DFT results

TlNaB2S6 (space group P1) by r²SCAN+rVV10 -> pressure coefficient of the mean refractive index 46.46 10⁻³ per GPa, stress-optical constant C_max 35.26 per TPa, maximum acousto-optical figure of merit n⁶p²/(ρv³) for longitudinal sound waves 83.2 10⁻¹⁵ s³/kg, Brillouin figure (n⁷p²/ρv)_max 1367.8 10⁻⁹ m² s/kg
Ba4OI6 (space group P63mc) by r²SCAN+rVV10 -> pressure coefficient of the mean refractive index 28.16 10⁻³ per GPa, stress-optical constant C_max 8.4 per TPa, maximum acousto-optical figure of merit n⁶p²/(ρv³) for longitudinal sound waves 24.44 10⁻¹⁵ s³/kg, Brillouin figure (n⁷p²/ρv)_max 343.2 10⁻⁹ m² s/kg